## VLiCsCl₆ [P312]
r2SCAN+U+rVV10 results
volume of the unit cell (Z = 1): 264.2 Å³
volume per atom: 29.36 Å³

## Ga₃ScO₆ [R3]
SevenNet-l3i5 (machine-learned potential) results
volume of the unit cell (hexagonal axes): 316.1 Å³
number of formula units Z: 3

## Al₂PAs [Pmn2₁]
DFT-r2SCAN results
volume of the unit cell: 346.2 Å³
number of formula units Z: 4

## Ti3F6Br4Cl2 [C2/m]
PET-MAD-S 1.6+D3(BJ) (machine-learned potential) results
volume of the unit cell: 713.5 Å³
number of atoms in the cell: 30
volume per atom: 23.78 Å³